DFT results

compound, space group, method, result
Y2CrSbO7, "Imma, No. 74", r2SCAN+U, E_hull 0.0 meV per atom; crystal density 5.82 g cm⁻³; formation energy with SOC -2.964 eV atom⁻¹
C11H11N3, C2, r2SCAN+rVV10, E_hull 181 meV per atom; cohesive energy 5.01 eV atom⁻¹; crystal density 1.36 g cm⁻³